Calculations on Ti4NbC4 (I4/m) with r²SCAN+DMFT at 600 K with a fixed double counting yield a magnetic-ion share of the DMFT DOS at the gap edge where that share is smaller (0 if gapless or if a wide band sets the gap) of 0.00 % and an electronic heat capacity coefficient by DMFT of 9 mJ/(mol K²).